Simulation summary

Calculations on Li2PbGeS4 (I-42m) with r2SCANh yield a volume of the conventional unit cell (Z = 2) of 333.1 Å³. With r2SCAN, we obtain for hexagonal SnCuLa (P6_3/mmc) a volume of the conventional unit cell (Z = 2) of 151.1 Å³. With PBE, we obtain for tetragonal Zr2SnSrO6 (P4/mmm) a volume of the conventional unit cell of 145.5 Å³ and a number of atoms in the cell of 10. With r2SCAN, we obtain for Mg2GeO4 (Fd-3m) a volume of the conventional unit cell of 559.9 Å³ and a number of atoms in the cell of 56.